Simulation summary

With r²SCAN with HSE06 band edges, we obtain for aluminum substituting for silicon (AlSi) in gamma-N4Si3 [#227] (Wyckoff 8a (0.12, 0.12, 0.12), at the chemical potential limit that most favors the defect) a formation energy with Fermi level at valence band top (charge +1) of 2.93 eV, a formation energy with Fermi level at valence band top (charge 0) of 2.95 eV and a formation energy with Fermi level at valence band top (charge -1) of 3.35 eV.
Calculations on trigonal CdGeIrO6 [#163] with r2SCAN yield a sizes of spin moments (with spin-orbit coupling, Ir) of 0.95 μB and a sizes of spin moments (with spin-orbit coupling, O) of 0.15 μB.
Calculations on tetragonal AgBSe2 [#122] with PET-MAD-S 1.6 (machine-learned potential) yield a lowest optical phonon at the zone centre (negative if imaginary) of 26.46 cm⁻¹.
Calculations on Sm2Ir3PdSi4 [P-4m2] with SevenNet-0 (machine-learned potential) yield an elastic constant C44 of 27.91 GPa, a Poisson's ratio (Hill average) of 0.416, a longitudinal speed of sound in a polycrystal of 4.346 km/s, a transverse speed of sound in a polycrystal of 1.650 km/s and an elastic Debye temperature of 215.0 K.
Calculations on CePuN2 [R-3m] with HSE06 yield a computed band gap of 0.00 eV.
Calculations on WMnAl [I4mm] with r2SCAN yield a mean Bader charge (W) of -0.95 e, a mean Bader charge (Mn) of -0.59 e and a mean Bader charge (Al) of 1.54 e.
With r2SCAN, we obtain for monoclinic CsO2Sb [#15] an electrons per atom (filled shells, O 2p) of 5.1 and a band centre from the valence band top (filled shells, O 2p) of -2.69 eV.
With AM05, we obtain for cubic C4Cr3Nb [#221] (remark: doubtful: it includes the strain energy of another functional's geometry) an energy of formation of 0.07 eV per atom.